Computed values

Sr5Pt2In (space group I4/mcm) by DFT (r2SCAN) → R at λ = 450 nm 49 %, R at λ = 550 nm 52 %, R at λ = 633 nm 52 %, R at λ = 650 nm 52 %
Ta5Nb5W2 (space group C2/m) by DFT (r2SCAN) → R at λ = 450 nm 51 %, R at λ = 550 nm 51 %, R at λ = 633 nm 52 %, R at λ = 650 nm 52 %
orthorhombic intermetallic V$_{3}$Fe$_{2}$Pt$_{3}$ (space group Immm) by DFT (r2SCAN) → R at λ = 450 nm 60 %, R at λ = 550 nm 56 %, R at λ = 633 nm 56 %, R at λ = 650 nm 55 %
orthorhombic PbCl$_{3}$ (lead chloride) (space group Pmmn) by r²SCAN+rVV10 → R at λ = 450 nm 32 %, R at λ = 550 nm 37 %, R at λ = 633 nm 39 %, R at λ = 650 nm 39 %
tetragonal Rh$_{2}$MoO$_{6}$ (rhodium molybdenum oxide) (space group P4$_{2}$/mnm) by DFT (r2SCAN) → R at λ = 450 nm 32 %, R at λ = 550 nm 42 %, R at λ = 633 nm 49 %, R at λ = 650 nm 49 %
YRh3P (space group I4mm) by DFT (r2SCAN) → R at λ = 450 nm 58 %, R at λ = 550 nm 55 %, R at λ = 633 nm 55 %, R at λ = 650 nm 56 %
monoclinic La$_{6}$Ge$_{2}$SiSe$_{3}$ (space group C2/m) by r²SCAN+rVV10 → R at λ = 450 nm 34 %, R at λ = 550 nm 29 %, R at λ = 633 nm 31 %, R at λ = 650 nm 32 %
Ti2VIr2CuAl2 (space group P-4m2) by DFT (r2SCAN) → R at λ = 450 nm 50 %, R at λ = 550 nm 49 %, R at λ = 633 nm 49 %, R at λ = 650 nm 49 %
hexagonal intermetallic ZrPt$_{3}$Al$_{2}$ (space group P6$_{3}$/mmc) by DFT (r2SCAN) → R at λ = 450 nm 38 %, R at λ = 550 nm 41 %, R at λ = 633 nm 41 %, R at λ = 650 nm 40 %
ThIrIn5 (space group P4/mmm) by DFT (r2SCAN) → R at λ = 450 nm 54 %, R at λ = 550 nm 53 %, R at λ = 633 nm 56 %, R at λ = 650 nm 55 %
RuPd3In4 (space group P4/mmm) by DFT (r2SCAN) → R at λ = 450 nm 39 %, R at λ = 550 nm 43 %, R at λ = 633 nm 58 %, R at λ = 650 nm 59 %
triclinic Ac$_{2}$AgOsO$_{8}$ (actinium silver osmium oxide) (space group P$\bar{1}$) by DFT (r2SCAN) → R at λ = 450 nm 36 %, R at λ = 550 nm 35 %, R at λ = 633 nm 33 %, R at λ = 650 nm 32 %